DFT results

Task: estimate the DFT (r2SCAN) result for monoclinic LaZn2Al3 in C2/m, #12.
Answer: mean Bader charge (La) 1.39 e, mean Bader charge (Zn) -1.36 e and mean Bader charge (Al) 0.44 e

Task: estimate the r²SCAN+U result for tetragonal CuZn2F6 in P42/mnm, #136.
Answer: mean Bader charge (Cu) 1.47 e, mean Bader charge (Zn) 1.53 e and mean Bader charge (F) -0.76 e

Task: estimate the r²SCAN+U result for Rb3NpF6 in P21/c.
Answer: mean Bader charge (Rb) 0.91 e, mean Bader charge (Np) 2.31 e and mean Bader charge (F) -0.84 e

Task: estimate the DFT (r2SCAN) result for monoclinic Sc6CO2N3 in C2/m, #12.
Answer: mean Bader charge (Sc) 1.82 e, mean Bader charge (C) -2.17 e, mean Bader charge (O) -1.50 e and mean Bader charge (N) -1.92 e

Q: What does DFT (r2SCAN) give for orthorhombic V6Cr5Ni in Immm, #71?
A: The mean Bader charge (V) is 0.54 e, the mean Bader charge (Cr) is -0.41 e and the mean Bader charge (Ni) is -1.21 e.

Q: What does DFT (r2SCAN) give for monoclinic Fe5Ga in C2/m, #12?
A: The mean Bader charge (Fe) is 0.01 e and the mean Bader charge (Ga) is -0.07 e.

Q: What does DFT (r2SCAN) give for tetragonal Lu2HfIr3 in P4/mmm, #123?
A: The mean Bader charge (Lu) is 1.63 e, the mean Bader charge (Hf) is 1.83 e and the mean Bader charge (Ir) is -1.70 e.

Task: estimate the DFT (r2SCAN) result for Er2Mn3Si5 in P4/mnc.
Answer: mean Bader charge (Er) 1.54 e, mean Bader charge (Mn) 0.11 e and mean Bader charge (Si) -0.68 e

Q: What does r²SCAN+rVV10 give for trigonal Zn2MnTe3 in P3m1, #156?
A: The mean Bader charge (Zn) is 0.60 e, the mean Bader charge (Mn) is 0.96 e and the mean Bader charge (Te) is -0.72 e.

Task: estimate the DFT (r2SCAN) result for HfZn2Ga in P4/mmm.
Answer: mean Bader charge (Hf) 1.34 e, mean Bader charge (Zn) -0.36 e and mean Bader charge (Ga) -0.62 e

Q: What does DFT (r2SCAN) give for tetragonal CaFeCoGe2 in I-4m2, #119?
A: The mean Bader charge (Ca) is 1.40 e, the mean Bader charge (Fe) is 0.17 e, the mean Bader charge (Co) is -0.16 e and the mean Bader charge (Ge) is -0.70 e.

Q: What does DFT (r2SCAN) give for ZrNbCr in Imma?
A: The mean Bader charge (Zr) is 1.16 e, the mean Bader charge (Nb) is -0.58 e and the mean Bader charge (Cr) is -0.58 e.

Q: What does DFT (r2SCAN) give for orthorhombic Eu2BiVO6 in Cmc21, #36?
A: The mean Bader charge (Eu) is 1.75 e, the mean Bader charge (Bi) is 1.89 e, the mean Bader charge (V) is 2.12 e and the mean Bader charge (O) is -1.25 e.

Task: estimate the DFT (r2SCAN) result for monoclinic TlV3O8 in P21/m, #11.
Answer: mean Bader charge (Tl) 0.90 e, mean Bader charge (V) 2.29 e and mean Bader charge (O) -0.97 e

Task: estimate the DFT (r2SCAN) result for monoclinic PbPdSi(P2O7)2 in P21/m, #11.
Answer: mean Bader charge (Pb) 1.57 e, mean Bader charge (Pd) 1.02 e, mean Bader charge (Si) 3.39 e, mean Bader charge (P) 3.89 e and mean Bader charge (O) -1.54 e

Q: What does DFT (r2SCAN) give for monoclinic K2Cu2PaS4 in C2/m, #12?
A: The mean Bader charge (K) is 0.81 e, the mean Bader charge (Cu) is 0.45 e, the mean Bader charge (Pa) is 2.11 e and the mean Bader charge (S) is -1.16 e.

Q: What does DFT (r2SCAN) give for orthorhombic Hf2AgC in Cmcm, #63?
A: The mean Bader charge (Hf) is 1.64 e, the mean Bader charge (Ag) is -1.01 e and the mean Bader charge (C) is -2.26 e.

Q: What does r²SCAN+U give for GdFeO3-type YTiO3?
A: The mean Bader charge (Y) is 2.22 e, the mean Bader charge (Ti) is 2.03 e and the mean Bader charge (O) is -1.42 e.

Q: What does r²SCAN+rVV10 give for orthorhombic RbPbI3 in Pnma, #62?
A: The mean Bader charge (Rb) is 0.84 e, the mean Bader charge (Pb) is 1.00 e and the mean Bader charge (I) is -0.61 e.

Task: estimate the r²SCAN+rVV10 result for triclinic C18H28N4O8 in P-1, #2.
Answer: mean Bader charge (C) 0.59 e, mean Bader charge (H) 0.18 e, mean Bader charge (O) -1.27 e and mean Bader charge (N) -1.36 e

Task: estimate the r²SCAN+U result for TlNpSbO6 in Imma.
Answer: mean Bader charge (Tl) 0.86 e, mean Bader charge (Np) 2.90 e, mean Bader charge (Sb) 3.12 e and mean Bader charge (O) -1.15 e

Task: estimate the DFT (r2SCAN) result for CaB9N in R-3m.
Answer: mean Bader charge (Ca) 1.47 e, mean Bader charge (B) 0.09 e and mean Bader charge (N) -2.24 e